Compound & Symmetry & Theory & Result \\
\hline
VMn2Rh3 & Pmmm & r2SCAN & volume of the unit cell (Z = 1) 82.26 Å³; volume per atom 13.71 Å³ \\
KLiH2Se2 & P-4m2, #115 & PBEsol & volume of the unit cell 129.9 Å³; number of atoms in the cell 6; volume per atom 21.65 Å³ \\